First-principles data

At the r2SCAN level, Nd6ThSe8 in Fm-3m shows a unit-cell volume of 1685 Å³, a number of formula units Z of 4 and a volume per atom of 28.08 Å³.

According to r2SCAN, Pd<sub>2</sub>CuSb in #156 has a unit cell volume (Z = 1) of 67.88 Å³ and a volume per atom of 16.97 Å³.

According to r²SCAN+D4, NbSe2 in P-3m1 has a conventional cell volume (12 atoms) of 271.3 Å³.

At the PBEsol level, Nb<sub>3</sub>CN<sub>2</sub> in #189 shows a unit cell volume (Z = 1) of 64.99 Å³ and a volume per atom of 10.83 Å³.

At the PBE level, LuSi2TaO8 in I-4m2 shows a unit cell volume (Z = 2) of 262.0 Å³.

According to PBEsol, BaBeAsH in P3m1 has a conventional cell volume (4 atoms) of 70.95 Å³.

At the r2SCAN level, La<sub>3</sub>Pt<sub>2</sub> in #148 shows a unit cell volume (hexagonal axes) of 1258 Å³ and a number of atoms in the cell of 45.

According to PBE+SOC, RbGeI<sub>3</sub> in #221 has a unit cell volume (Z = 1) of 215.0 Å³.